DFT results

We ran HSE12s on In6AuCuPt4La6 (P-62m) and found that its unit cell volume is 435.5 Å³ and its number of atoms in the cell is 18.

We ran DFT (PBEsol) on CdIn2 (I4/mmm) and found that its unit cell volume (6 atoms) is 147.9 Å³.

When MoNa3O3F3 (R3) is calculated with r2SCAN+rVV10, the unit cell volume (hexagonal axes, Z = 3) is 386.4 Å³.

We ran HSE06+D3 on cadmium selenide (P6222) and found that its unit cell volume is 146.9 Å³, its number of atoms in the cell is 6 and its volume per atom is 24.49 Å³.

We ran PET-OMAD-S+D3(BJ) (machine-learned potential) on bismuthinite (bismuth sulfide) and found that its unit cell volume is 458.0 Å³ and its number of formula units Z is 4.

When ordered Si0.75Ge0.25O2 (P3m1) is calculated with DFT (PBEsol), the unit cell volume is 220.1 Å³ and the number of atoms in the cell is 12.

When AlScLa2O6 (P4/mmm) is calculated with SevenNet-0 (machine-learned potential), the unit cell volume (Z = 1) is 123.0 Å³ and the volume per atom is 12.30 Å³.

We ran DFT (r2SCAN) on Ga2ZnSeTe3 (C2) and found that its unit cell volume is 815.7 Å³ and its number of formula units Z is 4.

When ScCuPN3 (Cc) is calculated with hybrid DFT (HSE06), the unit cell volume (Z = 4) is 269.5 Å³.

We ran PBE+U on Eu2PdGa10 (I4/mmm) and found that its unit cell volume is 532.7 Å³ and its number of formula units Z is 2.

When NaB2NbO6 (R-3) is calculated with DFT (PBEsol), the unit cell volume (hexagonal axes) is 330.8 Å³ and the number of formula units Z is 3.

When rhodium(III) oxide (Fddd) is calculated with DFT (r2SCAN), the unit cell volume (80 atoms) is 936.0 Å³ and the volume per atom is 11.70 Å³.

We ran DFT (r2SCAN) on Au4SrBa (Immm) and found that its unit cell volume is 323.5 Å³ and its number of formula units Z is 2.

When Al2Ga2GeO8 (C2/m) is calculated with PET-OMAD-S (machine-learned potential), the unit cell volume is 268.3 Å³ and the number of formula units Z is 2.

When W3RhAl4 (Cmmm) is calculated with DFT (PBEsol), the unit cell volume is 234.5 Å³ and the number of atoms in the cell is 16.

When HgPbS2 (R3m) is calculated with MACE-MPA-0 (machine-learned potential), the unit cell volume (hexagonal axes, 12 atoms) is 341.7 Å³.

We ran DFT (PBEsol) on NiPdFe2 (P4/mmm) and found that its unit cell volume (4 atoms) is 48.14 Å³.

We ran PBE+U on Co3Ca5Ge4O16 (P-1) and found that its unit cell volume is 381.9 Å³, its number of formula units Z is 1 and its volume per atom is 13.64 Å³.

We ran hybrid DFT (HSE06) on NaScTe2 (P-421m) and found that its unit cell volume is 231.5 Å³ and its number of formula units Z is 2.

When CuBa4NaC2O10 (I-42m) is calculated with DFT (r2SCAN), the unit cell volume is 523.5 Å³, the number of atoms in the cell is 36 and the volume per atom is 14.54 Å³.

When α-tungsten monoboride (I41/amd) is calculated with DFT (PBE), the unit cell volume (Z = 8) is 167.7 Å³ and the volume per atom is 10.48 Å³.

We ran DFT (r2SCAN) on ZrHf2CN (R3m) and found that its unit cell volume (hexagonal axes, 15 atoms) is 220.7 Å³ and its volume per atom is 14.72 Å³.

When In4ZnSb4S (R3m) is calculated with PET-OMat-S (machine-learned potential), the unit cell volume (hexagonal axes) is 1010 Å³ and the number of atoms in the cell is 30.

We ran PET-OMAD-S (machine-learned potential) on PbAgLi2 (F-43m) and found that its unit cell volume is 292.1 Å³ and its number of atoms in the cell is 16.

We ran r2SCAN+rVV10 on TlSbH2F8 (C2/m) and found that its unit cell volume is 347.3 Å³, its number of formula units Z is 2 and its volume per atom is 14.47 Å³.

When ordered In0.5Ga0.5Se (P-3m1) is calculated with DFT-LDA, the unit cell volume (8 atoms) is 208.2 Å³.

When Sr3Sb4 (Fdd2) is calculated with r2SCAN+rVV10, the unit cell volume (56 atoms) is 1933 Å³.

When magnesium sulfide (P63mc) is calculated with PET-MAD-S 1.6 (machine-learned potential), the unit cell volume (8 atoms) is 181.7 Å³.

We ran r2SCAN+rVV10 on Zn3O2Te (I4/mmm) and found that its unit cell volume (12 atoms) is 172.2 Å³ and its volume per atom is 14.35 Å³.

When TlInK2I6 (R3) is calculated with DFT-LDA, the unit cell volume (hexagonal axes) is 1225 Å³ and the number of atoms in the cell is 30.

When Zn12Ag5Y2 (R-3m) is calculated with DFT (r2SCAN), the unit cell volume (hexagonal axes, Z = 3) is 949.0 Å³ and the volume per atom is 16.65 Å³.

When Nb2Se3 (P21/m) is calculated with r2SCAN+rVV10, the unit cell volume is 202.6 Å³, the number of atoms in the cell is 10 and the volume per atom is 20.26 Å³.